Formula; Space group; Method; Remark; Energy per atom referenced to the P63/mmc structure [meV atom⁻¹]
VIr3; Pmmn; BLYP; doubtful: it includes the strain energy of another functional's geometry; 48.62